First-principles data

Compound & Symmetry & Case & Method & Remark & Result \\
\hline
dizinc titanate (Zn2TiO4) & Imma & electrons in the conduction band & HSE06+SOC & - & highest power factor over relaxation time (300 K) 4.9 ×10¹⁰ W/(m K² s); highest power factor over relaxation time (600 K) 15 ×10¹⁰ W/(m K² s); highest power factor over relaxation time (900 K) 26 ×10¹⁰ W/(m K² s) \\
Sr2OI2 & Ibam & electrons in the conduction band & r²SCAN+SOC & - & highest power factor over relaxation time (with a coefficient of at least 100 microvolt per K, 600 K) 8.9 ×10¹⁰ W/(m K² s); highest power factor over relaxation time (with a coefficient of at least 100 microvolt per K, 900 K) 19 ×10¹⁰ W/(m K² s) \\
CsLaNb2O7 & P4/mmm & holes & HSE06+SOC & - & highest power factor over relaxation time (300 K) 12 ×10¹⁰ W/(m K² s); highest power factor over relaxation time (600 K) 28 ×10¹⁰ W/(m K² s); highest power factor over relaxation time (900 K) 38 ×10¹⁰ W/(m K² s) \\
Ba2TaO3N & Cmcm & holes & HSE06+SOC & - & highest power factor over relaxation time (300 K) 9.2 ×10¹⁰ W/(m K² s); highest power factor over relaxation time (600 K) 17 ×10¹⁰ W/(m K² s); highest power factor over relaxation time (900 K) 24 ×10¹⁰ W/(m K² s) \\
LaScGe2O7 & C2 & electrons in the conduction band & HSE06+SOC & - & highest power factor over relaxation time (300 K) 2.8 ×10¹⁰ W/(m K² s); highest power factor over relaxation time (600 K) 7.7 ×10¹⁰ W/(m K² s); highest power factor over relaxation time (900 K) 14 ×10¹⁰ W/(m K² s) \\
YbCuBi & P6_3mc & electrons in the conduction band & r²SCAN+SOC & The undoped crystal's own electrons and holes change the coefficient by 10 μV/K or more up to 10²¹ per cm³ at 300 K, up to 10²¹ at 600 K and up to 10²¹ at 900 K, and the second set's often at heavier doping and lower temperature too. Those values hang on the overlap, and on giving electrons and holes the same relaxation time. r2SCAN can close a real gap. HSE06 gives these bands no gap & highest power factor over relaxation time (300 K) 16 ×10¹⁰ W/(m K² s); highest power factor over relaxation time (600 K) 43 ×10¹⁰ W/(m K² s); highest power factor over relaxation time (900 K) 63 ×10¹⁰ W/(m K² s) \\
SnGeTe2 & R3m & electrons in the conduction band & r²SCAN+SOC & The undoped crystal's own electrons and holes change the coefficient by 10 μV/K or more up to 10²⁰ per cm³ at 300 K, up to 10²⁰ at 600 K and up to 10²⁰ at 900 K, and the second set's often at heavier doping and lower temperature too. Those values hang on the overlap, and on giving electrons and holes the same relaxation time. r2SCAN can close a real gap. HSE06 gives these bands a gap of 0.05 eV & highest power factor over relaxation time (with a coefficient of at least 100 microvolt per K, 300 K) 23 ×10¹⁰ W/(m K² s) \\
NaPrTiO4 & P4/nmm & electrons & r²SCAN+SOC & - & highest power factor over relaxation time (300 K) 8.9 ×10¹⁰ W/(m K² s); highest power factor over relaxation time (600 K) 17 ×10¹⁰ W/(m K² s); highest power factor over relaxation time (900 K) 24 ×10¹⁰ W/(m K² s) \\
Ag2BiO3 & Pnn2 & holes & r²SCAN+SOC & The undoped crystal's own electrons and holes change the coefficient by 10 μV/K or more up to 10¹⁹ per cm³ at 900 K, and the second set's often at heavier doping and lower temperature too. Those values hang on the gap, and on giving electrons and holes the same relaxation time. r2SCAN usually makes a gap too narrow. HSE06 gives these bands a gap of 1.50 eV & highest power factor over relaxation time (300 K) 5.0 ×10¹⁰ W/(m K² s); highest power factor over relaxation time (600 K) 14 ×10¹⁰ W/(m K² s); highest power factor over relaxation time (900 K) 21 ×10¹⁰ W/(m K² s) \\
lithium aluminum chloride (LiAlCl4) & P2_1/c & electrons in the conduction band & HSE06+SOC & - & highest power factor over relaxation time (300 K) 2.8 ×10¹⁰ W/(m K² s); highest power factor over relaxation time (600 K) 7.9 ×10¹⁰ W/(m K² s); highest power factor over relaxation time (900 K) 13 ×10¹⁰ W/(m K² s) \\
strontium thioaluminate (SrAl2S4) & Cccm & hole carriers & HSE06+SOC & - & highest power factor over relaxation time (300 K) 20 ×10¹⁰ W/(m K² s); highest power factor over relaxation time (600 K) 38 ×10¹⁰ W/(m K² s); highest power factor over relaxation time (900 K) 49 ×10¹⁰ W/(m K² s) \\
In3GaF6 & Fmmm & hole carriers & r²SCAN+SOC & The undoped crystal's own electrons and holes change the coefficient by 10 μV/K or more up to 10¹⁸ per cm³ at 900 K, and the second set's often at heavier doping and lower temperature too. Those values hang on the gap, and on giving electrons and holes the same relaxation time. r2SCAN usually makes a gap too narrow. HSE06 gives these bands a gap of 1.83 eV & highest power factor over relaxation time (300 K) 13 ×10¹⁰ W/(m K² s); highest power factor over relaxation time (600 K) 28 ×10¹⁰ W/(m K² s); highest power factor over relaxation time (900 K) 41 ×10¹⁰ W/(m K² s) \\
MgSn2O3 & Pnma & electrons in the conduction band & HSE06+SOC & - & highest power factor over relaxation time (300 K) 9.9 ×10¹⁰ W/(m K² s); highest power factor over relaxation time (600 K) 28 ×10¹⁰ W/(m K² s); highest power factor over relaxation time (900 K) 48 ×10¹⁰ W/(m K² s) \\
cubic inverse perovskite Ca3GeO & - & electrons in the conduction band & HSE06+SOC & - & highest power factor over relaxation time (300 K) 4.7 ×10¹⁰ W/(m K² s); highest power factor over relaxation time (600 K) 12 ×10¹⁰ W/(m K² s); highest power factor over relaxation time (900 K) 22 ×10¹⁰ W/(m K² s) \\
Cd3SiO5 & P4/nmm & holes & r²SCAN+SOC & - & highest power factor over relaxation time (300 K) 30 ×10¹⁰ W/(m K² s); highest power factor over relaxation time (600 K) 63 ×10¹⁰ W/(m K² s); highest power factor over relaxation time (900 K) 79 ×10¹⁰ W/(m K² s) \\
RuGa3 & P42/mnm & holes & HSE06+SOC & - & highest power factor over relaxation time (300 K) 10 ×10¹⁰ W/(m K² s); highest power factor over relaxation time (600 K) 28 ×10¹⁰ W/(m K² s); highest power factor over relaxation time (900 K) 54 ×10¹⁰ W/(m K² s) \\